{"formula": "cassiterite (SnO2)", "case": "N on the O site", "xc": "HSE06 hybrid DFT", "remark": "shallow levels aren't counted", "lowest stable charge state [e]": -1}
{"formula": "Be2Sn2AsP3", "sg": "C2", "case": "(11-1) surface plane, outermost layer As, subsurface BeSn, from the bulk band edges", "xc": "r2SCAN meta-GGA", "surface ionization potential [eV]": 5.15}